Calculated properties

Cr<sub>4</sub>AlB<sub>5</sub> [Cmcm]
functional: r2SCAN
conventional cell volume (40 atoms): 344.8 Å³

ordered Si<sub>0.5</sub>Sn<sub>0.5</sub> [P6<sub>3</sub>mc]
functional: MACE-MPA-0 (machine-learned potential)
volume of the unit cell (12 atoms): 327.8 Å³